First-principles data

Calculations on vanadium disulfide (P-6m2) with r2SCAN+rVV10 shifted to the HSE06 gap yield a refractive index at 589 nm (across c) of 3.63 and a refractive index at 589 nm (along c) of 2.78. Calculations on Ga4Al2O9 (P-3c1) with r2SCAN shifted to the HSE06 gap yield a refractive index at 589 nm (across c) of 1.88 and a refractive index at 589 nm (along c) of 1.85. Calculations on CsAcTiO4 (P2_1/m) with r2SCAN shifted to the HSE06 gap yield a refractive index at 589 nm (along b) of 1.78, a refractive index at 589 nm (perpendicular to the ab plane) of 1.80 and a refractive index at 589 nm (along a) of 1.87. With r2SCAN+rVV10 shifted to the HSE06 gap, we obtain for CsNaHgS2 (Cmme) a refractive index at 589 nm (along a) of 2.03, a refractive index at 589 nm (along b) of 2.24 and a refractive index at 589 nm (along c) of 2.21. With r2SCAN shifted to the HSE06 gap, we obtain for Rb2AgCuF8 (Immm) a refractive index at 589 nm (along a) of 1.43, a refractive index at 589 nm (along b) of 1.80 and a refractive index at 589 nm (along c) of 1.77. Calculations on Li6CaAmO6 (P-31c) with r2SCAN shifted to the HSE06 gap yield a refractive index at 589 nm (across c) of 1.84 and a refractive index at 589 nm (along c) of 1.91. With r2SCAN+rVV10 shifted to the HSE06 gap, we obtain for RbKRuCl6 (P312) a refractive index at 589 nm (across c) of 1.85 and a refractive index at 589 nm (along c) of 1.87. Calculations on FrGdSe4 (P4/nbm) with r2SCAN+rVV10 shifted to the HSE06 gap yield a refractive index at 589 nm (across c) of 3.11 and a refractive index at 589 nm (along c) of 2.43. Calculations on Cs2ZnGe2O6 (C222_1) with r2SCAN shifted to the HSE06 gap yield a refractive index at 589 nm (along a) of 1.73, a refractive index at 589 nm (along b) of 1.75 and a refractive index at 589 nm (along c) of 1.73. With r2SCAN+rVV10 shifted to the HSE06 gap, we obtain for GdICl2 (C2/m) a refractive index at 589 nm (at 35° from c) of 1.80, a refractive index at 589 nm (at 47° from a) of 1.88 and a refractive index at 589 nm (along b) of 1.90. Calculations on PbMnVCl6 (P-31c) with r2SCAN+U+rVV10 shifted to the HSE06 gap yield a refractive index at 589 nm (across c) of 1.99 and a refractive index at 589 nm (along c) of 2.00. With r2SCAN+rVV10 shifted to the HSE06 gap, we obtain for GaGeBr5 (Cc) a refractive index at 589 nm (at 58° from c) of 2.08, a refractive index at 589 nm (along b) of 2.12 and a refractive index at 589 nm (at 31° from a) of 2.18. Calculations on Li2V(CO3)(PO4) (P2_1) with r2SCAN+U shifted to the HSE06 gap yield a refractive index at 589 nm (at 35° from a) of 1.64, a refractive index at 589 nm (along b) of 1.65 and a refractive index at 589 nm (at 29° from c) of 1.76. Calculations on Ag3SbBr2Cl6 (C2/m) with r2SCAN+rVV10 shifted to the HSE06 gap yield a refractive index at 589 nm (at 26° from c) of 0.81, a refractive index at 589 nm (along b) of 1.11 and a refractive index at 589 nm (at 22° from a) of 1.98. Calculations on Nd3NiAlS7 (P63) with r2SCAN shifted to the HSE06 gap yield a refractive index at 589 nm (across c) of 2.56 and a refractive index at 589 nm (along c) of 2.60. Calculations on Ba4InSbO8 (Cmmm) with r2SCAN shifted to the HSE06 gap yield a refractive index at 589 nm (along a) of 1.97, a refractive index at 589 nm (along b) of 2.01 and a refractive index at 589 nm (along c) of 1.97.